Computed values

Calculations on Sr2Sb2O2S3 (space group C2) with a learned potential, harmonic, at constant volume, on a structure that the potential relaxed and DFT didn't yield a harmonic heat capacity at 298 K by a learned potential of 200.7 J/(mol K).
With r2SCAN, harmonic, we obtain for trigonal Li3LaAs2 (space group P-3m1, #164) a vibrational entropy S_vib at 298 K (r2SCAN) of 173.4 J/(mol K), a lowest cell-doubling phonon frequency (r2SCAN, negative if imaginary) of 52 cm^-1, a highest zone-centre mode frequency from r²SCAN, neglecting LO–TO splitting of 410 cm^-1, an avg. phonon freq. (DFT, r2SCAN) of 220 cm^-1, a zero-point energy (ZPE) calculated with r2SCAN of 41.0 meV per atom and a most negative vibrational frequency with the r2SCAN meta-GGA (0 if all frequencies are real) of 0 cm^-1.